First-principles data

With r²SCAN, we obtain for orthorhombic Rh₄Ba₂Ge₅ (Cmcm) an energy above hull of 38 meV/atom, a cohesive energy of 4.82 eV/atom, a states at Fermi level of 0.23 per eV per atom, an unenhanced Sommerfeld coefficient of 5.9 mJ/(mol K²) and a density of 7.80 g/cm³.

With r²SCAN, we obtain for orthorhombic AlCo₃Mn₂ (Cmmm) an energy above hull of 36 meV/atom, a cohesive energy of 4.31 eV/atom, a states at Fermi level of 0.37 per eV per atom, an unenhanced Sommerfeld coefficient of 5.22 mJ/(mol K²) and a density of 7.62 g/cm³.

Calculations on Ti2NbSi2 (P4/mbm) with r²SCAN yield an energy above hull of 21 meV/atom, a cohesive energy of 5.82 eV/atom, a states at Fermi level of 0.45 per eV per atom, an unenhanced Sommerfeld coefficient of 5.25 mJ/(mol K²) and a density of 5.30 g/cm³.

Calculations on tetragonal Hf₂Ge (I4/mcm) with r²SCAN yield an energy above hull of 0.0 meV/atom, a cohesive energy of 6.25 eV/atom, a states at Fermi level of 0.37 per eV per atom, an unenhanced Sommerfeld coefficient of 2.58 mJ/(mol K²), a density of 12.39 g/cm³ and a formation energy with spin-orbit coupling of -0.719 eV/atom.

Calculations on tetragonal Au₄Sr₂Ge₃Si (P4̄m2) with r²SCAN yield an energy above hull of 37 meV/atom, a cohesive energy of 3.85 eV/atom, a states at Fermi level of 0.36 per eV per atom, an unenhanced Sommerfeld coefficient of 8.5 mJ/(mol K²), a density of 9.49 g/cm³ and a formation energy with spin-orbit coupling of -0.518 eV/atom.

With r²SCAN, we obtain for rhombohedral Mg₇La₂ (R3̄m) an energy above hull of 40 meV/atom, a cohesive energy of 2.30 eV/atom, a states at Fermi level of 0.74 per eV per atom, an unenhanced Sommerfeld coefficient of 15.66 mJ/(mol K²) and a density of 3.06 g/cm³.

With r²SCAN, we obtain for V3Mn8Al (P3m1) an energy above hull of 242 meV/atom, a cohesive energy of 3.58 eV/atom, a states at Fermi level of 0.76 per eV per atom, an unenhanced Sommerfeld coefficient of 21.6 mJ/(mol K²) and a density of 6.50 g/cm³.

Calculations on tetragonal ZnRhNb₂ (P4/mmm) with r²SCAN yield an energy above hull of 92 meV/atom, a cohesive energy of 5.22 eV/atom, a states at Fermi level of 0.70 per eV per atom, an unenhanced Sommerfeld coefficient of 6.64 mJ/(mol K²) and a density of 9.40 g/cm³.

With r²SCAN, we obtain for rhombohedral Pt₄Hf₃ (R3̄) an energy above hull of 31 meV/atom, a cohesive energy of 7.15 eV/atom, a states at Fermi level of 0.48 per eV per atom, an unenhanced Sommerfeld coefficient of 7.91 mJ/(mol K²), a density of 17.57 g/cm³ and a formation energy with spin-orbit coupling of -1.157 eV/atom.

With r2SCAN+rVV10, we obtain for monoclinic BiCa (C2/m) an energy above hull of 62 meV/atom, a cohesive energy of 3.26 eV/atom, a states at Fermi level of 0.20 per eV per atom, an unenhanced Sommerfeld coefficient of 0.92 mJ/(mol K²), a density of 6.56 g/cm³ and a formation energy with spin-orbit coupling of -0.867 eV/atom.

Calculations on orthorhombic IrFe₂Sc₆ (Immm) with r²SCAN yield an energy above hull of 99 meV/atom, a cohesive energy of 4.78 eV/atom, a states at Fermi level of 0.86 per eV per atom, an unenhanced Sommerfeld coefficient of 18.36 mJ/(mol K²), a density of 5.47 g/cm³ and a formation energy with spin-orbit coupling of -0.265 eV/atom.

Calculations on cubic Co₁₆Zr₆Ge₇ (Fm3̄m) with r²SCAN yield an energy above hull of 37 meV/atom, a cohesive energy of 5.12 eV/atom, a states at Fermi level of 0.40 per eV per atom, an unenhanced Sommerfeld coefficient of 27.5 mJ/(mol K²) and a density of 8.56 g/cm³.

Calculations on tetragonal Al₃Pd₂Co (P4/mmm) with r²SCAN yield an energy above hull of 40 meV/atom, a cohesive energy of 4.71 eV/atom, a states at Fermi level of 0.33 per eV per atom, an unenhanced Sommerfeld coefficient of 4.62 mJ/(mol K²) and a density of 7.32 g/cm³.

With r²SCAN, we obtain for La3Al3Si2 (Cmcm) an energy above hull of 60 meV/atom, a cohesive energy of 4.62 eV/atom, a states at Fermi level of 0.60 per eV per atom, an unenhanced Sommerfeld coefficient of 11.44 mJ/(mol K²) and a density of 4.59 g/cm³.

With r²SCAN, we obtain for InZr5S8 (Cm) an energy above hull of 55 meV/atom, a cohesive energy of 5.56 eV/atom, a states at Fermi level of 0.51 per eV per atom, an unenhanced Sommerfeld coefficient of 16.8 mJ/(mol K²) and a density of 4.40 g/cm³.

With r²SCAN, we obtain for YNbB4 (P6/mmm) an energy above hull of 0.0 meV/atom, a cohesive energy of 6.68 eV/atom, a states at Fermi level of 0.16 per eV per atom, an unenhanced Sommerfeld coefficient of 2.28 mJ/(mol K²) and a density of 5.98 g/cm³.

With r²SCAN, we obtain for Ir2CuAl4 (R-3m) an energy above hull of 20 meV/atom, a cohesive energy of 5.41 eV/atom, a states at Fermi level of 0.21 per eV per atom, an unenhanced Sommerfeld coefficient of 3.50 mJ/(mol K²), a density of 9.03 g/cm³ and a formation energy with spin-orbit coupling of -0.757 eV/atom.

With r²SCAN, we obtain for cubic In₂PdLi (Fm3̄m) an energy above hull of 7 meV/atom, a cohesive energy of 3.13 eV/atom, a states at Fermi level of 0.25 per eV per atom, an unenhanced Sommerfeld coefficient of 2.32 mJ/(mol K²) and a density of 8.10 g/cm³.

Calculations on tetragonal Au₂Cu₄Ni (I4/mmm) with r²SCAN yield an energy above hull of 103 meV/atom, a cohesive energy of 3.80 eV/atom, a states at Fermi level of 0.40 per eV per atom, an unenhanced Sommerfeld coefficient of 6.58 mJ/(mol K²), a density of 11.89 g/cm³ and a formation energy with spin-orbit coupling of 0.052 eV/atom.

With r²SCAN, we obtain for La2IrCu2 (C2/m) an energy above hull of 49 meV/atom, a cohesive energy of 4.95 eV/atom, a states at Fermi level of 0.68 per eV per atom, an unenhanced Sommerfeld coefficient of 8.00 mJ/(mol K²), a density of 8.66 g/cm³ and a formation energy with spin-orbit coupling of -0.388 eV/atom.

With r²SCAN, we obtain for tetragonal Pb₄Pt (P4/nbm) an energy above hull of 0.0 meV/atom, a cohesive energy of 3.56 eV/atom, a states at Fermi level of 0.47 per eV per atom, an unenhanced Sommerfeld coefficient of 5.50 mJ/(mol K²), a density of 12.33 g/cm³ and a formation energy with spin-orbit coupling of -0.135 eV/atom.

With r²SCAN, we obtain for tetragonal CuIrNi₆ (P4/mmm) an energy above hull of 27 meV/atom, a cohesive energy of 4.84 eV/atom, a states at Fermi level of 0.82 per eV per atom, an unenhanced Sommerfeld coefficient of 15.52 mJ/(mol K²), a density of 11.28 g/cm³ and a formation energy with spin-orbit coupling of 0.019 eV/atom.

Calculations on La2CuHfS5 (Cmc21) with r²SCAN yield an energy above hull of 76 meV/atom, a cohesive energy of 5.61 eV/atom, a states at Fermi level of 0.18 per eV per atom, an unenhanced Sommerfeld coefficient of 3.78 mJ/(mol K²), a density of 5.97 g/cm³ and a formation energy with spin-orbit coupling of -1.952 eV/atom.

With r2SCAN+rVV10, we obtain for Y5BiSb4 (Immm) an energy above hull of 1 meV/atom, a cohesive energy of 4.90 eV/atom, a states at Fermi level of 0.11 per eV per atom, an unenhanced Sommerfeld coefficient of 2.6 mJ/(mol K²), a density of 6.35 g/cm³ and a formation energy with spin-orbit coupling of -1.349 eV/atom.